Calculated properties

EuAuSb (space group P63/mmc, #194); LAK; Eu spin moment: 6.93 μ_B